Computed values

According to optB86b-vdW, TiPtAl5 (P4/mmm) has a unit cell volume (Z = 1) of 115.2 Å³.